* HfZr2 [Pnma, No. 62]: r²SCAN ρλ product along the least favorable axis 19.6 ×10⁻¹⁶ Ω m²
* Hf5Fe4Pt [P4/mmm, No. 123]: r²SCAN ρλ product along the least favorable axis 24.2 ×10⁻¹⁶ Ω m²
* Sc6CoAs2 [P-62m]: r²SCAN ρλ product along the least favorable axis 57.6 ×10⁻¹⁶ Ω m², current spin polarization 44 %
* CaMgIn5 [P4/mmm]: r²SCAN ρλ product along the least favorable axis 15.5 ×10⁻¹⁶ Ω m²
* HfMnNiAl5 [I4mm, No. 107]: r²SCAN ρλ product along the least favorable axis 18.1 ×10⁻¹⁶ Ω m², current spin polarization 29 %
* NbPtZn [Immm, No. 71]: r²SCAN ρλ product along the least favorable axis 28.0 ×10⁻¹⁶ Ω m²
* CaHf2ZrN4 [Imma, No. 74]: r²SCAN ρλ product along the least favorable axis 15.3 ×10⁻¹⁶ Ω m²
* Y3ScAs4 [Cmmm, No. 65]: r²SCAN ρλ product along the least favorable axis 102 ×10⁻¹⁶ Ω m²
* La2YCu [P4mm, No. 99]: r²SCAN ρλ product along the least favorable axis 85.4 ×10⁻¹⁶ Ω m²
* Sr3Cu2Al7 [R-3m, No. 166]: r²SCAN ρλ product along the least favorable axis 20.0 ×10⁻¹⁶ Ω m²
* Ca2Ag3InAl4 [P-4m2, No. 115]: r²SCAN ρλ product along the least favorable axis 17.0 ×10⁻¹⁶ Ω m²
* LaCeSi3 [Cmcm, No. 63]: r²SCAN ρλ product along the least favorable axis 46.2 ×10⁻¹⁶ Ω m²
* La3IrAg [Pnma, No. 62]: r²SCAN ρλ product along the least favorable axis 40.5 ×10⁻¹⁶ Ω m²
* ScCu2Si [Cmcm]: r²SCAN ρλ product along the least favorable axis 17.8 ×10⁻¹⁶ Ω m²
* Sr3PtGe3 [C2/m, No. 12]: r²SCAN ρλ product along the least favorable axis 77.6 ×10⁻¹⁶ Ω m²
* WNi2Ru [P4/mmm, No. 123]: r²SCAN ρλ product along the least favorable axis 12.6 ×10⁻¹⁶ Ω m²
* BaIn2Sn4 [Cmmm]: r²SCAN ρλ product along the least favorable axis 39.5 ×10⁻¹⁶ Ω m²
* CoNiGe [Pnma, No. 62]: r²SCAN ρλ product along the least favorable axis 59.4 ×10⁻¹⁶ Ω m²
* Tl2AgPbBr6 [P21/c]: r2SCAN+rVV10 ρλ product along the least favorable axis 97.5 ×10⁻¹⁶ Ω m²
* Ni2SbSe2 [P6_3/mmc, No. 194]: r2SCAN+rVV10 ρλ product along the least favorable axis 47.6 ×10⁻¹⁶ Ω m²
* FePt5Sb [P4/mmm]: r²SCAN ρλ product along the least favorable axis 55.7 ×10⁻¹⁶ Ω m²
* Pd6Sb2Se [P-62m, No. 189]: r²SCAN ρλ product along the least favorable axis 13.4 ×10⁻¹⁶ Ω m²
* BaCo2Ga3 [Cmcm, No. 63]: r²SCAN ρλ product along the least favorable axis 57.5 ×10⁻¹⁶ Ω m²
* CaMgPt2 [Pmmm]: r²SCAN ρλ product along the least favorable axis 19.3 ×10⁻¹⁶ Ω m²